Simulation summary

MnSb₂O₆ in P-31m / r²SCAN+U and HSE06 / frequency of the most intense IR-active phonon 523 cm⁻¹ / intensity of the strongest IR band 2554 km/mol / total infrared absorption intensity 5737 km/mol / maximum polar-mode LO frequency ωLO 709 cm⁻¹
Pd₂PtTe₆ in C2/m / r²SCAN+rVV10 / absorptive part of the interband relative permittivity at 3 eV 9.8 / absorptive part of the interband relative permittivity at 5 eV 5.4
SrRh₂Sn₂ in P4/nmm, (1 0 0)-oriented surface, 4.5 Å slab / optPBE-vdW (remark: doubtful: it includes the strain energy of another functional's geometry) / surface energy σ 0.90 J/m^2
Rb₃KAg₂Sb₂ in Pm / GGA-PBEsol / theoretical width of the largest electronic gap close to EF 1.142 eV / theoretical electronic gap between occupied and empty levels 1.142 eV
AgAsSe in Pna2₁ / r²SCAN / average volume per atom 26.7 Å^3/atom
Ba₂MgAu₃ in Fmmm / r²SCAN / PDOS(EF) of barium 5d orbitals per eV per atom of Ba 1.05 / PDOS(EF) of gold 5d orbitals per eV per atom of Au 0.051
TiSn2O4 in P42/mbc, O vacancy, site 8g at 0.34 0.84 0.25 / HSE (remark: further charges may be stable) / charge-state transition level (2+/+) referenced to the VBM 0.80 eV / charge-state transition level (2+/+) under the CBM 1.15 eV / charge-state transition level (+/0) referenced to the VBM 1.30 eV / charge-state transition level (+/0) under the CBM 0.66 eV
Ba₂ZnHfS₅ in Cmc2₁ / HSE06 with spin–orbit coupling / intrinsic carrier conc. (T = 900 K) 8.9e+14 cm⁻³